Task: estimate the r2SCAN meta-GGA result for CaAu6Sn2 (P4/mmm).
Answer: field gradient Vzz (Ca) -0.50 ×10²¹ V/m², field gradient's asymmetry (Ca) 0.00, quadrupole coupling size (Ca) 0.494 MHz, highest NQR line (Ca) 0.106 MHz, field gradient Vzz (Sn) 5.86 ×10²¹ V/m² and field gradient's asymmetry (Sn) 0.00

Task: estimate the r2SCAN meta-GGA result for a (010) slab of Ac5RuS4 (C2/m).
Answer: adsorption energy of whole N2 in r2SCAN -1.05 eV

Task: estimate the DFT-LDA result for Sb2AsS2 (C2/m) (under 3 GPa).
Answer: density of states within about 0.2 eV of the Fermi level 0.047 states/eV per atom

Q: What does r2SCAN meta-GGA give for a (100) slab of europium(II) fluoride (EuF2) (Fm-3m) (terminated by half a layer of Eu over 2 F)?
A: The outer atoms move out from slab middle (Eu) is -0.28 Å.

Task: estimate the DFT (PBEsol) result for Cs6OTe2 (P-3m1) (remark: without LO-TO splitting).
Answer: highest zone-center phonon frequency 220 cm-1

Q: What does r2SCAN meta-GGA give for In2WO6 (P2_12_12_1)?
A: The formation energy is -2.05 eV/atom.

Task: estimate the r²SCAN+U result for Sr3MnFeO7 (I4mm).
Answer: formation energy -2.52 eV/atom

Q: What does r²SCAN+rVV10 give for a film of Pm-3m TmAu(110) on F-43m zinc selenide (110)?
A: The shortest distance across is 2.52 Å and the interface dipole is -0.81 eV.